Al2Pd8Sc (Immm)
functional: r2SCAN meta-GGA
bulk modulus K: 157 GPa

NdK2P5O15 (Cc)
functional: r2SCAN meta-GGA
remark: signs depend on the cell's orientation
electro-optic tensor element r53: 0.12 pm/V
electro-optic tensor element r31: -0.07 pm/V
electro-optic tensor element r42: 0.03 pm/V
electro-optic tensor element r21: 0.00 pm/V

amorphous Si0.79B0.13Mg0.08O0.587N0.845
functional: r²SCAN with HSE06's shift
remark: a learned potential made the glass
refractive index at 633 nm: 1.809

Ca2Rb2SbP (P4mm)
functional: HSE06 hybrid DFT
calculated smallest direct gap: 2.22 eV
calculated band gap with SOC: 2.04 eV
calculated spin-orbit-corrected direct band-gap energy: 2.06 eV

Ga3Cu4RhLa2 (P-4m2)
functional: r2SCAN meta-GGA
spectral extent of optical hyperbolicity: 0.00 eV
⟨ε2^inter⟩ (800–2500 nm): 41

carbon (C) (R-3m), free holes
functional: HSE06+SOC
300 K Seebeck coefficient when doped to 1e+18 carriers per cubic centimeter: -3 uV/K
300 K Seebeck coefficient when doped to 1e+19 carriers per cubic centimeter: 8 uV/K
300 K Seebeck coefficient when doped to 1e+20 carriers per cubic centimeter: 55 uV/K

AlHf9Si4 (I4/mcm), interstitial O (O(i))
functional: r2SCAN meta-GGA
binding energy for single-O insertion: 5.02 eV
relaxation volume of one O interstitial: 7.2 Å³
change in total cell magnetisation on addition of one oxygen atom: 0.00 Bohr magnetons

CoAu7 (Fm-3m)
functional: MACE-MPA-0 (machine-learned potential)
remark: not the ground state
G_VRH: 24.33 GPa
modulus of elasticity (Hill average): 68.86 GPa
C11: 157.0 GPa
C12: 124.8 GPa
C44: 32.06 GPa
ν_VRH: 0.415

film of monoclinic Nb2O5 (100) on tetragonal CuInSe2 (101)
functional: r²SCAN+rVV10 with HSE06 band edges
band offset VBM(film) − VBM(substrate): -3.27 eV
band offset CBM(film) − CBM(substrate): 0.10 eV

Hg3La2Ca (P4/mmm)
functional: DFT (PBEsol)
bulk modulus K: 50 GPa

Zr4FeRh (I422)
functional: r2SCAN meta-GGA
ρλ product along the least favorable axis: 17.0 ×10⁻¹⁶ Ω m²
charge-current spin polarization Pj: 13 %

SnGaYMg (Pmmm)
functional: r2SCAN meta-GGA
near-Fermi-level density of states (DOS, window half-width ≈ 0.2 eV): 0.387 states/eV per atom
mean Fermi velocity ⟨vF⟩: 7.354 10⁵ m/s
free-carrier plasma energy averaged over all directions: 5.853 eV
mean ρ0 × λ over crystal directions: 13.55 10⁻¹⁶ Ω m²

BiNaKFr (P-3m1)
functional: r²SCAN+rVV10
per-atom electron population of the occupied K(3p) states: 6.0
centroid of the occupied K 3p PDOS (E_VBM = 0): -14.76 eV
per-atom electron population of the occupied Bi(6s) states: 1.8
centroid of the occupied Bi 6s PDOS (E_VBM = 0): -9.16 eV
per-atom electron population of the occupied Bi(6p) states: 4.7
centroid of the occupied Bi 6p PDOS (E_VBM = 0): -0.47 eV

NbCr2/InGaP2 (110) Schottky junction
functional: r2SCAN meta-GGA
specific interfacial energy: 0.42 J/m²

valentinite (antimony trioxide), Te incorporated on the Sb sublattice (TeSb)
functional: r²SCAN with HSE06 band edges
ZPL energy for hole capture by the -3 charge state: 1.87 eV
Franck–Condon relaxation energy on hole trapping by the -3 charge state: 0.76 eV
average vibrational quantum for hole capture by a center of charge -3: 46 meV
classical barrier ΔEb for non-radiative hole capture in the -3 charge state: 0.41 eV
peak photon energy emitted if hole capture by the -3 charge state is radiative: 1.11 eV
emission linewidth at 300 K for hole capture by the -3 charge state: 0.52 eV

PaCaRb2Se4 (P2/m)
functional: r²SCAN+rVV10
Pa spin moment magnitude (with SOC): 0.89 Bohr magnetons

Cu2AgBa2 (R-3m)
functional: HSE12
calculated electronic band gap: 0.00 eV

Zr5TaC6 (C2/m)
functional: r2SCAN meta-GGA
average volume per atom: 12.7 A^3/atom

SnBeAsP (I2_12_12_1), free holes
functional: HSE06+SOC
maximum power factor per unit relaxation time (PF/τ) for Seebeck magnitudes ≥ 100 μV/K at 300 K: 5.7 ×10¹⁰ W/(m K² s)
maximum power factor per unit relaxation time (PF/τ) for Seebeck magnitudes ≥ 100 μV/K at 600 K: 27 ×10¹⁰ W/(m K² s)

PdInBi3 (C2/m)
functional: r²SCAN+rVV10
Bader volume averaged over Pd sites: 20.6 Å³
Bader volume averaged over In sites: 23.8 Å³
Bader volume averaged over Bi sites: 30.7 Å³

RbYSTe (R3m)
functional: EV93
directional harmonic mean hole mass ⟨1/mh*⟩⁻¹: 0.487 mₑ

Cu2Zr3 (I4/mmm)
functional: r2SCAN meta-GGA
calculated electronic band gap: 0.00 eV

wolframite-type MgMoO4 (P2/c), Gd on Mg's site
functional: r²SCAN with HSE06 band edges
remark: further charges may be stable
emission linewidth at 300 K for hole capture by the 0 charge state: 0.60 eV

AlGaS2Te (Pmm2), +3% shear strain between [100] and [001]
functional: r2SCAN meta-GGA
calculated Eg (direct): 2.718 eV